First-principles data

Calculations on SrCaNCl in R3m with DFT-r2SCAN yield a magnetic moment of 0.00 μB/formula unit.
With rev-vdW-DF2, we obtain for BiInS3 in Pnma, orthorhombic a magnetic moment of 0.00 μB/formula unit.
With PBEsol+SOC, we obtain for C15 HoAl2 (remark: not the ground state; doubtful: the cells may differ in a second way, such as a distortion that only some of them made, so their differences needn't come from the stated change) a magnetic moment of 3.54 μB/formula unit.
Calculations on A-type neodymium oxide with PBEsol+SOC (remark: other calculations of this phase find no net moment) yield a magnetic moment of 5.91 μB/formula unit.